Calculated properties

compound, symmetry, method, result
La2Pt6Zn, "P-3m1, no. 164", PBEsol, unit cell volume (Z = 1) 165.9 Å³
W5Nb, "P4/mmm, no. 123", PET-MAD-S 1.6 (machine-learned potential), unit cell volume (Z = 1) 97.73 Å³
BaMgIn, "P4/nmm, no. 129", r²SCAN, unit cell volume 206.9 Å³; number of atoms in the cell 6
Li2AgSiO4, "P42/m, no. 84", r²SCAN, unit cell volume 174.7 Å³; number of atoms in the cell 16
AlGaSb2, P-4m2, PET-OMat-S (machine-learned potential), unit cell volume 120.6 Å³; number of formula units Z 1; volume per atom 30.14 Å³
K3ClI2, "P-3m1, no. 164", MACE-MPA-0 (machine-learned potential), unit cell volume (6 atoms) 246.6 Å³; volume per atom 41.10 Å³
Sr3VAsO8, "R3m, no. 160", SevenNet-0 (machine-learned potential), unit cell volume (hexagonal axes) 570.0 Å³; number of formula units Z 3
AgPt, P4/mmm, rev-vdW-DF2, unit cell volume 32.83 Å³; number of formula units Z 1; volume per atom 16.42 Å³
TiZr4, "R-3m, no. 166", LDA, unit cell volume (hexagonal axes) 302.0 Å³; number of formula units Z 3
Mg5O2Te3, "I-4m2, no. 119", rMS-RPBEl, unit cell volume 466.4 Å³; number of formula units Z 2; volume per atom 23.32 Å³
Re3Si4, "I4/mmm, no. 139", HSE06, unit cell volume 180.7 Å³; number of formula units Z 2
BaCu2P2, "P4/nmm, no. 129", r²SCAN, unit cell volume 182.5 Å³; number of formula units Z 2
LiCa2NiN2, "P42/mnm, no. 136", r²SCAN, unit cell volume (12 atoms) 181.4 Å³
ZrTaHf2, "Fm-3m, no. 225", TM, unit cell volume (16 atoms) 330.9 Å³
Ag3Sc2InSe6, C2/m, PET-OMat-S (machine-learned potential), unit cell volume (24 atoms) 664.9 Å³
Y3Au5, "P-62m, no. 189", PBEsol, unit cell volume 171.5 Å³; number of formula units Z 1; volume per atom 21.43 Å³